Simulation summary

| crystal | space group | functional | result |
|---|---|---|---|
| C10H6In2F4N4 | C2/m | rVV10 | unit cell volume 644.7 Å³; number of formula units Z 2 |
| Pb2HfNbO6 | Fm-3m | DFT (PBEsol) | unit cell volume (40 atoms) 543.3 Å³ |
| MnIn15Te8S16 | No. 8 | DFT (PBEsol) | unit cell volume (80 atoms) 2457 Å³ |
| HoPt4In | No. 216 | r2SCAN meta-GGA | unit cell volume (Z = 4) 433.9 Å³ |
| BaSn2O3 | C2/c | r2SCAN meta-GGA | unit cell volume (24 atoms) 501.4 Å³ |
| IrPd3 | No. 221 | DFT (PBE) | unit cell volume 59.98 Å³; number of atoms in the cell 4; volume per atom 14.99 Å³ |
| RbAsCl6 | F-43m | r2SCAN+rVV10 | unit cell volume 925.4 Å³; number of atoms in the cell 32 |
| BaPbAu2As2 | P-3m1 | AM05 | unit cell volume 150.5 Å³; number of formula units Z 1 |